Calculated properties

We ran r²SCAN on BeS4Zn3 (P-43m, #215) and found that its calculated energy gap is 3.39 eV.

When Cu2NiGe (I4/mmm) is calculated with HSE, the calculated energy gap is 0.00 eV.

We ran HSE on Ba2Bi3O9Rb (P-3m1, #164) and found that its calculated energy gap is 0.00 eV.

We ran PBEsol+DMFT on ZrCo3Si2 (P6/mmm) and found that its calculated energy gap is 0.00 eV.

When Ba2GePd (R3m, #160) is calculated with HSE, the calculated energy gap is 0.00 eV.

When C5H4F2OS2 (C2/c, #15) (+1.5% biaxial strain in the (100) plane) is calculated with r2SCAN+rVV10, the calculated energy gap is 3.50 eV.

We ran HSE on Cu6F42HfMnSb6 (P-1, #2) and found that its calculated energy gap is 0.00 eV.

We ran rev-vdW-DF2 on a (010)-oriented HfN2Zr3 surface (Amm2, #38) (15.2 Å film) and found that its calculated energy gap is 0.00 eV.

When beryllium monosulfide (Cc, #9) is calculated with HSE, the calculated energy gap is 3.37 eV. Measurements on BeS (F-43m) find a band gap of 5.5 eV.

We ran HSE on MgCd4S3Te2 (R3m) (-3% uniaxial strain along [0001]) and found that its calculated energy gap is 1.19 eV.

We ran DD-r2SCANH with spin-orbit coupling on orthorhombic germanium(II) sulfide (on the r2SCAN+rVV10 structure) and found that its calculated energy gap is 1.74 eV. In experiments on it, the band gap is 1.6 eV.

When O5Ti2Zr (Cmcm, #63) is calculated with r2SCAN+U, the calculated energy gap is 1.20 eV.